Within r2SCAN, Au2CuPS4 (#1) is found to have a bulk modulus divided by modulus of rigidity of 1.65, a longitudinal wave velocity of 2.98 km s⁻¹, a speed of sound (transverse waves) of 1.73 km s⁻¹, a vm of 1.92 km s⁻¹, a Debye temperature of 209 K and a minimum lattice thermal conductivity κ_min of 0.48 W m-1 K-1.

Within r2SCAN, Sn3Rh4La2Ca (#115) is found to have a lightness (L*) of 77, a color coordinate a* of -2, a b* (CIELAB color) of 1 and a CIELAB chroma C* of 2.

Sc2SbS (R-3m) was studied in the Boltzmann equation for a metal (r²SCAN, scaled by Ziman's formula, with PBEsol's spin-orbit correction), where its phonon-limited resistivity at 77 K from the Ziman formula (r2SCAN, including any spin-orbit correction) equals 5.34 uOhm cm.

Within r2SCAN, GaZnHf6 (#123) is found to have a free-carrier plasma energy without interband screening of 3.52 eV, a lowest plasmon frequency of 17.36 eV, a −ε1/ε2 at 633 nm of 0.11, a solar energy absorption of an opaque layer of 37 %, a luminous transmittance T_lum for a 10 nm thin film of 19 % and a hyperbolic bandwidth of 0.00 eV.

Ir3AlBa2O12 (#166) was studied in r2SCAN, where its density of states at the Fermi energy including spin-orbit interaction equals 0.19 per eV per atom.

The (10-11) surface of Ti2SnC MAX phase (P63/mmc) was studied in r2SCAN, where its specific surface energy equals 1.8 J/m2.

Pd4S (P-421c) was studied in r2SCAN, where its free-carrier plasma energy without interband screening equals 2.65 eV, its minimum principal-axis bare plasma energy ħω_p,min equals 2.09 eV, its −ε1/ε2 at 633 nm equals 0.01, its solar energy absorption of an opaque layer equals 45 %, its luminous transmittance T_lum for a 10 nm thin film equals 32 % and its hyperbolic bandwidth equals 0.00 eV.

C9H6Cu3O9 (#11) was studied in r²SCAN+rVV10, where its energy above hull (E_hull) equals 160 meV per atom, its cohesive energy of the solid equals 5.15 eV atom⁻¹ and its density equals 2.80 g cm⁻³.